First-principles data

cesium thallium fluoride Cs2TlF5 (Immm, #71) | r2SCAN | theoretical density: 4.52 g/cm³ | E_compound − E_competing phases: 83 meV atom⁻¹ | E_coh: 3.48 eV per atom
hcp Pb | r2SCAN | theoretical density: 11.12 g/cm³ | E_compound − E_competing phases: 16 meV atom⁻¹ | E_coh: 2.80 eV per atom | D(E_F): 0.52 per eV per atom [experiment: Pb (fcc, Fm-3m): density = 11.37 g/cm³ (native lead), cohesive energy = 2.03 eV per atom]
BaPoO3 (Pnma, #62) | r2SCAN | theoretical density: 6.62 g/cm³ | E_compound − E_competing phases: 50 meV atom⁻¹ | E_coh: 4.45 eV per atom
InBP2O8 (I-4) | r2SCAN | theoretical density: 3.30 g/cm³ | E_compound − E_competing phases: 74 meV atom⁻¹ | E_coh: 5.47 eV per atom
calcium beryllium germanide CaBeGe (P4/nmm, #129) | r2SCAN | theoretical density: 3.62 g/cm³ | E_compound − E_competing phases: 61 meV atom⁻¹ | E_coh: 3.70 eV per atom | D(E_F): 0.10 per eV per atom
Rh8Cu3AlSn4 intermetallic (Pm-3m, #221) | r2SCAN | theoretical density: 10.72 g/cm³ | E_compound − E_competing phases: 12 meV atom⁻¹ | E_coh: 4.93 eV per atom | D(E_F): 0.21 per eV per atom
Ba3B2Se6 (R-3c) | r²SCAN+rVV10 | theoretical density: 4.64 g/cm³ | E_compound − E_competing phases: 35 meV atom⁻¹ | E_coh: 4.64 eV per atom
Tl2Zr(BO3)2 (R-3, #148), no spin | r²SCAN+rVV10 | theoretical density: 4.88 g/cm³ | E_coh: 6.11 eV per atom
barytocalcite Ba0.5Ca0.5CO3 | r2SCAN | theoretical density: 3.70 g/cm³ | E_coh: 6.08 eV per atom [experiment: density = 3.66 g/cm³ (barytocalcite, measured specific gravity, natural mineral)]
chromium molybdenum chloride CrMoCl6 (R3, #146) | PBE | theoretical density: 2.67 g/cm³ | E_compound − E_competing phases: 29 meV atom⁻¹ | E_coh: 3.42 eV per atom
rubidium bismuth oxide RbBiO2 (C2/c, #15) | r2SCAN | theoretical density: 6.34 g/cm³ | E_coh: 3.64 eV per atom
Ni6Se5F (Cmm2) | r²SCAN+rVV10 | theoretical density: 6.15 g/cm³ | E_compound − E_competing phases: 256 meV atom⁻¹ | E_coh: 3.98 eV per atom | D(E_F): 0.55 per eV per atom
KH4Cl5 (I41/a, #88) | r2SCAN | theoretical density: 1.49 g/cm³ | E_compound − E_competing phases: 6 meV atom⁻¹ | E_coh: 2.59 eV per atom
scandium aluminum boride ScAlB4 (P6/mmm, #191) | PBEsol | theoretical density: 3.52 g/cm³ | D(E_F): 0.19 per eV per atom
sodium iridium arsenide NaIr2As2 (I4/mmm, #139) | r²SCAN+rVV10 | theoretical density: 9.54 g/cm³ | E_compound − E_competing phases: 35 meV atom⁻¹ | E_coh: 4.88 eV per atom | D(E_F): 0.26 per eV per atom
Ba3NS (C2/m) | HSE06 | theoretical density: 4.34 g/cm³ | E_compound − E_competing phases: 97 meV atom⁻¹
CaCu5-type SrCu5 (P6/mmm) | r2SCAN | theoretical density: 7.16 g/cm³ | E_compound − E_competing phases: 0 meV atom⁻¹ | E_coh: 3.59 eV per atom | D(E_F): 0.47 per eV per atom
TlAsF4 (P21/m, #11) | r2SCAN | theoretical density: 5.48 g/cm³ | E_compound − E_competing phases: 19 meV atom⁻¹ | E_coh: 3.56 eV per atom
CuSeS (P213, #198) | r²SCAN+rVV10 | theoretical density: 5.56 g/cm³ | E_compound − E_competing phases: 33 meV atom⁻¹ | E_coh: 3.46 eV per atom | D(E_F): 0.53 per eV per atom
PbCl2 (P-6) | r²SCAN+rVV10 | theoretical density: 5.86 g/cm³ | E_coh: 3.31 eV per atom [experiment: PbCl2 (Pnma): density = 5.85 g/cm³ (293 K), cohesive energy = 2.7 eV per atom]
barium copper oxide Ba2Cu3O5 (P-62m, #189) | r2SCAN | theoretical density: 5.48 g/cm³ | E_compound − E_competing phases: 61 meV atom⁻¹ | E_coh: 4.57 eV per atom
GdMg2Tl5 intermetallic (P4/mmm, #123) | r2SCAN | theoretical density: 9.60 g/cm³ | E_coh: 2.31 eV per atom | D(E_F): 0.46 per eV per atom
K3SiTe3 (C2/m) | r2SCAN | theoretical density: 3.32 g/cm³ | E_compound − E_competing phases: -93 meV atom⁻¹ | E_coh: 2.99 eV per atom [experiment: density = 3.37 g/cm³ (monoclinic, calculated from X-ray cell)]
ordered Mg0.25Hg0.75Te (P-43m, #215) | r²SCAN+rVV10 | theoretical density: 6.86 g/cm³ | E_compound − E_competing phases: 13 meV atom⁻¹ | E_coh: 2.12 eV per atom
Ba3Au intermetallic (P63/mcm, #193) | r2SCAN | theoretical density: 4.63 g/cm³
ordered In0.5Ga2.5BO6 (Pmn21, #31) | r2SCAN | theoretical density: 5.87 g/cm³ | E_coh: 5.31 eV per atom
ZrIn intermetallic (P4/mmm, #123) | r2SCAN | theoretical density: 7.80 g/cm³ | E_compound − E_competing phases: -34 meV atom⁻¹ | E_coh: 4.48 eV per atom | D(E_F): 0.58 per eV per atom
SrAgPb intermetallic (P63/mmc, #194) | r2SCAN | theoretical density: 7.75 g/cm³ | E_coh: 2.94 eV per atom | D(E_F): 0.53 per eV per atom
thallium cobalt chloride TlCoCl3 (Pnma, #62) | r²SCAN+U+rVV10 | theoretical density: 5.35 g/cm³ | E_compound − E_competing phases: 23 meV atom⁻¹
KIn2Sn2 intermetallic (I4/mmm, #139) | r2SCAN | theoretical density: 5.37 g/cm³ | E_compound − E_competing phases: 33 meV atom⁻¹ | E_coh: 2.64 eV per atom | D(E_F): 0.25 per eV per atom
Li3La3Bi4 intermetallic (I-43d, #220) | r²SCAN+rVV10 | theoretical density: 7.98 g/cm³ | E_compound − E_competing phases: 160 meV atom⁻¹ | E_coh: 3.66 eV per atom
silver copper oxide AgCuO2 (R3, #146) | r2SCAN | theoretical density: 5.91 g/cm³ | E_compound − E_competing phases: 76 meV atom⁻¹ | E_coh: 3.55 eV per atom | D(E_F): 0.16 per eV per atom